{"compound": "CuAlTiS4", "space_group": "Imma", "method": "r2SCAN", "Cu 3d orbital occupancy per atom": 9.7, "centre of gravity of the occupied Cu 3d states with respect to the Fermi energy [eV]": -2.06, "Al 3p orbital occupancy per atom": 1.7, "Ti 3d orbital occupancy per atom": 2.5, "centre of gravity of the occupied Ti 3d states with respect to the Fermi energy [eV]": -3.40, "S 3p orbital occupancy per atom": 4.7}
{"compound": "Bi4NbO8Br", "space_group": "Pbcn", "method": "r2SCAN", "Bi 6s orbital occupancy per atom": 1.8, "centre of gravity of the occupied Bi 6s states with respect to the top of the valence band [eV]": -8.12, "Bi 6p orbital occupancy per atom": 1.4, "centre of gravity of the occupied Bi 6p states with respect to the top of the valence band [eV]": -3.35, "Nb 4d orbital occupancy per atom": 2.5, "centre of gravity of the occupied Nb 4d states with respect to the top of the valence band [eV]": -3.51}